DFT results

Calculations on Ta2CrMn2Fe [C2/m] with r2SCAN meta-GGA (remark: doubtful) yield a density of states within about 0.2 eV of the Fermi level of 0.754 states/eV per atom, a spin polarisation near the Fermi level of 7.65 % and a largest spin moment on one atom of 2.308 μB.
With r2SCAN meta-GGA, we obtain for LaMnSiN [P4/nmm] a density of states within about 0.2 eV of the Fermi level of 0.581 states/eV per atom, a spin polarisation near the Fermi level of -36.15 % and a largest spin moment on one atom of 2.472 μB.